First-principles data

HSE06 with spin–orbit coupling run on ScAlCO (R-3m) finished: thermopower S (undoped, a direction, 600 K) = -70 μV K⁻¹, thermopower S (undoped, a direction, 900 K) = -59 μV K⁻¹, intrinsic S_cc(600 K) = -1085 μV K⁻¹, intrinsic S_cc(900 K) = -780 μV K⁻¹
r²SCAN with HSE06 band edges run on pyrochlore scandium pyrosilicate (Fd-3m), Si self-interstitial, at the defect's most favorable μ limit (remark: further charges may be stable) finished: formation energy ΔE_f with the Fermi level at the center of the bandgap = 3.35 eV
r²SCAN+rVV10 run on barium gallium tin sulfide BaGa2SnS6 (C2/c) finished: effective mass of electrons = 0.32 m₀
r²SCAN-L run on Sr2FeO2F2 (I4/mmm) finished: magnetic moment = 0.52 Bohr magnetons per atom
r2SCAN run on Ti4GeC5 (P3m1) finished: magnetic moment = 0.00 Bohr magnetons per atom
r²SCAN with HSE06 band edges run on SrZnO2 (Pnma), Cl on O's site, site 4c at 0.26 0.25 0.46 finished: (0/+) thermodynamic transition level above the valence band edge = 3.82 eV, (0/+) thermodynamic transition level below the conduction band edge = 0.03 eV
r2SCAN run on Sc4C2BiP (P-6m2) finished: V_zz(C) = 0.41 ×10²¹ V/m², EFG asymmetry parameter η at the C site = 0.00, V_zz(Bi) = -89.5 ×10²¹ V/m², EFG asymmetry parameter η at the Bi site = 0.00, magnitude of the Bi quadrupole coupling constant = 913 MHz, position of the highest-frequency peak in the bismuth NQR spectrum = 152 MHz
PBEsol run on cesium rubidium manganese oxide CsRb2MnO4 (I-42m), pressure: 1 GPa finished: maximum spin magnetic moment on a single atom = 1.390 μ_B
r²SCAN+rVV10 run on NdGa2 (10-11)/LaSeF (10-12) junction (remark: this method failed a lab check: work of separation) finished: ideal work of separation = 1.12 J/m2
PBEsol run on Y2Co4SiGe (Amm2), spins alternating (010) planes finished: density = 7.008 g/cm³, mean nearest-neighbour distance = 2.412 Å
r²SCAN+rVV10 run on potassium strontium cadmium phosphide K2SrCdP2 (Pmc21) finished: E_form = -0.74 eV atom⁻¹
r2SCAN run on ScMgZr6 intermetallic (Amm2) finished: spectral width of the hyperbolic regime = 0.00 eV, average interband contribution to Im(ε) in the 800–2500 nm range = 48